First-principles data

monoclinic CsRb₂KI₄ in P2/m, No. 10 was studied in r2SCAN+rVV10, where its E_hull equals 21 meV per atom, its atomisation energy per atom equals 2.86 eV per atom, its ρ_calc equals 3.58 g/cm^3 and its formation energy E_f calculated with spin–orbit coupling (SOC) equals -1.695 eV per atom.